Within r²SCAN, Mg2In(30-32) in P-62m is found to have a WF of 3.77 eV. Within r²SCAN, Ni8Al2P(116) in I4/mmm (treated as non-magnetic) is found to have a WF of 4.92 eV. RbCaFe4As4(001) in P4/mmm (terminated by a half-occupied layer of Rb over As) was studied in r²SCAN, where its WF equals 0.96 eV. Within r²SCAN, LaRh(110) in Cmcm (terminated by La over Rh) is found to have a WF of 2.37 eV. Ba2Ir3PdSb4(100) in P-4m2 (terminated by BaIr2Sb2 over BaIrPdSb2) was studied in r²SCAN, where its WF equals 3.70 eV. Ti3TaN4(210) in Pm-3m (terminated by TiTaN2 over Ti2N2) was studied in r²SCAN, where its WF equals 3.02 eV. Within r²SCAN, the (100) surface of Gd8Sn3O8 in C2/m (ending in half a plane of Sn over O) is found to have a WF of 3.28 eV. AuNpN(103) in P4/nmm was studied in r²SCAN, where its WF equals 3.93 eV. Within r2SCAN+D3(BJ)-ATM, NbRh2Zn(100) in I4/mmm (d_slab = 6.1 Å) is found to have a WF of 4.49 eV. Nb5Sb4(110) in I4/m was studied in r²SCAN, where its WF equals 4.18 eV. The (100) surface of ZrCuGeAs in P4/nmm (7.4 Å film) was studied in optPBE-vdW, where its WF equals 4.71 eV. hexagonal Laves phase MgCo2(10-11) (terminated by Co over MgCo) was studied in r²SCAN, where its WF equals 3.74 eV. Within r²SCAN, NiCo5S8(110) in F-43m (terminated by a half-occupied layer of S over a half-occupied layer of Co, a half-occupied layer of S and NiCo3S4) is found to have a WF of 5.52 eV. Ba2Cu3P4(010) in Ibam (terminated by a half-occupied layer of Cu over Ba) was studied in r²SCAN, where its WF equals 2.66 eV. Pt3Cu4Al(11-20) in R3m (d_slab = 6.8 Å) was studied in r2SCAN+D3(BJ), where its WF equals 4.72 eV. Within r2SCAN+rVV10, AgInTeSe(0001) in R3m (terminated by Se over In) is found to have a WF of 4.94 eV. Within r²SCAN, SrPtGe(110) in P2_13 (terminated by Sr over SrPtGe) is found to have a WF of 2.56 eV. ScTaRu2(211) in Fm-3m was studied in r²SCAN, where its WF equals 3.58 eV. RuRhZnSn(111) in F-43m (terminated by a half-occupied layer of Rh over Sn) was studied in r²SCAN, where its WF equals 4.67 eV. Within r²SCAN, LaPd4Sb(010) in Cmmm (terminated by Pd over 2 Pd) is found to have a WF of 5.03 eV. MnAlB(010) in C2/m (d_slab = 5.8 Å) was studied in r²SCAN, where its WF equals 4.41 eV. Within r²SCAN, the (0001) surface of CaZnGe in P63/mmc (ending in ZnGe over Ca) is found to have a WF of 5.09 eV. Within r²SCAN, Mg2B(10-10) in P-3m1 (terminated by MgB over MgB) is found to have a WF of 3.81 eV. Ti2GaO(10-10) in P6_3/mmc was studied in r²SCAN, where its WF equals 3.53 eV. ThCr2Si2-type PuCo2Si2(001) (terminated by Pu over Si) was studied in r²SCAN, where its WF equals 2.62 eV. 6H-Ba3FeIr2O9(10-10) (terminated by a half-occupied layer of Ba2Fe2 over O) was studied in r²SCAN, where its WF equals 3.40 eV. Within r2SCAN+SOC, Pd2Au2Al(001) in I4/mmm (d_slab = 9.0 Å) is found to have a WF of 5.01 eV. The (110) surface of GaGe2Sb in I-42d (8.4 Å film) was studied in LDA, where its WF equals 4.49 eV. Within r²SCAN, Pd2NiAu(110) in P4/mmm (d_slab = 5.9 Å) is found to have a WF of 4.97 eV. Within r²SCAN, NbSiAs(101) in P4/nmm (terminated by As over Si) is found to have a WF of 4.99 eV. TiFe6Ge6(0001) in P6/mmm (terminated by 2 Ge over Ge) was studied in r²SCAN, where its WF equals 5.03 eV. The (102) surface of Cu2AlSi2 in P4/nmm was studied in r²SCAN, where its WF equals 4.62 eV.